Calculated properties

According to r²SCAN, strontium nitride bromide in R-3m, #166 has a total spin moment of 0.00 μB/formula unit.
According to r²SCAN, AlIrFeTi in F-43m, #216 has a total spin moment of 0.00 μB/formula unit.
At the r²SCAN level, Al2LuB6 in P6/mmm, #191 shows a total spin moment of 0.00 μB/formula unit.
According to LDA, NiPt2FeSi2 in R-3m, #166 (remark: another spin order may be lower) has a total spin moment of 3.08 μB/formula unit.
At the r²SCAN level, In5Au3Sb in Imm2, #44 shows a total spin moment of 0.00 μB/formula unit.
According to revTPSS, gamma′-tetrairon mononitride in Pm-3m, #221 has a total spin moment of 10.00 μB/formula unit.
According to HSE, KBC2O6 in I-42d, #122 has a total spin moment of 0.00 μB/formula unit.
At the optB88-vdW level, Ni5Au in P4/mmm (remark: another spin order may be lower) shows a total spin moment of 2.78 μB/formula unit.
At the HSE06+D3 level, Mg2LaI7 in P2_1/m, #11 shows a total spin moment of 0.00 μB/formula unit.
At the r²SCAN level, natrite (disodium carbonate) shows a total spin moment of 0.00 μB/formula unit.
At the PBE0 level, SrZnO2 in Pnma shows a total spin moment of 0.00 μB/formula unit.
At the GGA-PBEsol level, Cu2NiPd9 in P4/mmm, #123 (remark: another spin order may be lower) shows a total spin moment of 1.27 μB/formula unit.
At the LDA level, Co3AlB in Pm-3m shows a total spin moment of 0.00 μB/formula unit.
According to r²SCAN, FeAgF4 in R-3, #148 has a total spin moment of 0.00 μB/formula unit.
According to r²SCAN, Ba(BrO3)2·H2O in C2/c, #15 has a total spin moment of 0.00 μB/formula unit.
According to r²SCAN, Pt4Co2Ni2Fe in Cm, #8 (remark: another spin order may be lower) has a total spin moment of 10.19 μB/formula unit.
At the r²SCAN level, Cr2MoV8 in C2/m, #12 shows a total spin moment of 0.00 μB/formula unit.
According to r²SCAN, Pt4InBi3 in P-6m2 has a total spin moment of 0.00 μB/formula unit.
At the r²SCAN level, Zr3Gd4O12 in P-1, #2 shows a total spin moment of 0.00 μB/formula unit.
According to r²SCAN, CoMnBaAs2 in P4/mmm, #123 has a total spin moment of 0.73 μB/formula unit.
At the r²SCAN level, manganese monosulfide in I-4m2, #119 shows a total spin moment of 0.00 μB/formula unit.
At the r²SCAN level, InCd8Ag2La in I4_1/amd, #141 shows a total spin moment of 0.00 μB/formula unit.
At the revPBE level, B2 YRh in Pm-3m shows a total spin moment of 0.00 μB/formula unit.
According to HSE, AlNiCl6 in C2/m, #12 (remark: another spin order may be lower) has a total spin moment of 1.00 μB/formula unit.
According to r²SCAN, Ba2OTe in P4/nmm has a total spin moment of 0.00 μB/formula unit.
At the r²SCAN level, Hf4SbN4Te in P2/m, #10 shows a total spin moment of 0.00 μB/formula unit.
At the HSE12s level, Rh3Ca2 in Immm, #71 (remark: other calculations of this phase find no net moment) shows a total spin moment of 1.90 μB/formula unit.
At the r²SCAN level, Sn3SeS2 in P3, #143 shows a total spin moment of 0.00 μB/formula unit.
At the r2SCAN+rVV10 level, Cs2PbF6 in P63mc shows a total spin moment of 0.00 μB/formula unit.
According to r²SCAN, Hf2PdO6 in P2_12_12_1, #19 has a total spin moment of 0.00 μB/formula unit.
According to r²SCAN, CrLa2MgO6 in R-3, #148 (remark: another spin order may be lower) has a total spin moment of 2.0 μB/formula unit.
According to HSE06+D3, Ag2GeS3 in Cmc2_1, #36 has a total spin moment of 0.00 μB/formula unit.